Simulation summary

According to r²SCAN+rVV10, R-3c Ti2O3(0001) on Fm-3m PbS(111) has a shortest distance across of 2.27 Å.
According to r²SCAN+rVV10, Cmcm ZrSi2(001) on P-3m1 MgBe2N2(10-11) has a shortest distance across of 2.48 Å and an interface dipole of 0.93 eV.
At the r²SCAN+rVV10 level, a PtSi(101)/BaSrTi2O6(100) [perovskite (110)] stack shows a shortest distance across of 1.67 Å and an interface dipole of 1.27 eV.
According to r²SCAN+rVV10, a Ta2C(01-11)/CuInSe2(103) stack has a shortest distance across of 2.00 Å and an interface dipole of -0.31 eV.